Simulation summary

When AcBiOTe2 (R-3m) is calculated with r2SCAN+rVV10, the cell volume (hexagonal axes, Z = 6) is 899.1 Å³.
When post-perovskite Mn2O3 (Cmcm) is calculated with r2SCAN+U, the cell volume is 190.2 Å³ and the number of atoms in the cell is 20.
When AcSeBr (P4/nmm, tetragonal) is calculated with PBEsol, the cell volume (Z = 2) is 197.7 Å³.
We ran r2SCAN+rVV10 on CsPt2Al2 intermetallic (I4/mmm, tetragonal) and found that its unit cell volume (10 atoms) is 251.0 Å³.
We ran r2SCAN+D4 on Ag3SI (R3) and found that its unit cell volume (hexagonal axes) is 347.2 Å³, its number of atoms in the cell is 15 and its volume per atom is 23.15 Å³.
When the sodium silver niobium oxide NaAgNb6O16 (C2, monoclinic) is calculated with r2SCAN, the unit cell volume is 595.4 Å³ and the number of atoms in the cell is 48.
When the barium yttrium lithium telluride BaYLiTe3 (P21/m, monoclinic) is calculated with PET-MAD-S 1.6+D3(BJ) (machine-learned potential), the volume of the unit cell (Z = 2) is 399.3 Å³.
We ran HSEsol on chalcopyrite MgSiP2 and found that its conventional cell volume is 327.8 Å³ and its number of formula units Z is 4.
When the manganese rhodium nitride Mn3RhN (Amm2, orthorhombic) is calculated with r2SCAN, the cell volume V is 244.6 Å³ and the number of formula units Z is 4.
We ran PET-OMat-S (machine-learned potential) on AlTaCSi (R3m, rhombohedral) and found that its unit cell volume (hexagonal axes, Z = 3) is 161.1 Å³ and its volume per atom is 13.43 Å³.
We ran r2SCAN-L on MgGeTe2 (R-3m, rhombohedral) and found that its cell volume (hexagonal axes) is 321.6 Å³, its number of atoms in the cell is 12 and its volume per atom is 26.80 Å³.
When MnCoBi3 intermetallic (Cmmm, orthorhombic) is calculated with PBEsol, the unit cell volume (Z = 4) is 456.9 Å³.
We ran r2SCAN+rVV10 on MoMn3AlAs4 (P4/m) and found that its unit-cell volume is 601.6 Å³ and its number of formula units Z is 4.
We ran HSE06 on the ytterbium beryllium selenide YbBe11Se12 (P31m, trigonal) and found that its unit-cell volume is 577.4 Å³, its number of atoms in the cell is 24 and its volume per atom is 24.06 Å³.
We ran r2SCAN on Zr31RuO64 (P-42m) and found that its unit-cell volume is 1078 Å³ and its number of atoms in the cell is 96.
When the lithium copper indium selenide LiCuIn2Se4 (I-4, tetragonal) is calculated with HSE06+D3, the cell volume V is 386.4 Å³ and the number of formula units Z is 2.
We ran AM05 on zinc-blende GaP (F-43m) and found that its volume of the conventional unit cell (8 atoms) is 161.0 Å³ and its volume per atom is 20.12 Å³.
When K2TeI2Br2 (Fmmm, orthorhombic) is calculated with PBEsol, the conventional cell volume (28 atoms) is 1062 Å³.
When C15 YFe2 (Fd-3m, cubic) is calculated with r2SCAN+D4, the cell volume V is 395.0 Å³ and the number of atoms in the cell is 24.
When the manganese boride MnB2 (P6/mmm, hexagonal) is calculated with LDA (remark: not the ground state), the conventional cell volume is 21.57 Å³, the number of formula units Z is 1 and the volume per atom is 7.189 Å³.
We ran r2SCAN on the calcium aluminum oxide Ca2AlO4 (I4/mmm, tetragonal) and found that its cell volume V (14 atoms) is 160.4 Å³ and its volume per atom is 11.46 Å³.
When KLi(N3)2 (I4/mcm) is calculated with PBEsol, the volume of the unit cell (32 atoms) is 487.7 Å³.
We ran r2SCAN+D4 on B2 RhGa (Pm-3m) and found that its conventional cell volume (Z = 1) is 26.78 Å³.
When Ta4CN (P-3m1, trigonal) is calculated with r2SCAN, the conventional cell volume is 81.48 Å³ and the number of atoms in the cell is 6.